Calculated properties

[r2SCAN with spin–orbit coupling] Fe₃V₂ (space group I4/mmm): orbital moment per V atom (M ∥ c) = -0.024 μ_B, orbital contribution to the V magnetic moment with spins oriented along the a axis = -0.026 μ_B
[r2SCAN with spin–orbit coupling] Co₂MgNb₂ (space group P4/mbm): orbital moment per Co atom (M ∥ c) = 0.048 μ_B, orbital contribution to the Nb magnetic moment with spins oriented along the a axis = 0.001 μ_B, orbital contribution to the Co magnetic moment with spins oriented along the a axis = 0.041 μ_B
[r2SCAN with spin–orbit coupling] K2CoCl4F2 (space group C2/m): μ_orb of Co (spins ∥ b) = 0.054 μ_B, orbital moment μL of Co for spins parallel to [0.18 0 1] = 0.022 μ_B
[r2SCAN with spin–orbit coupling] Cr₂Te₄V (space group C2/m): μ_orb of V (spins ∥ b) = -0.028 μ_B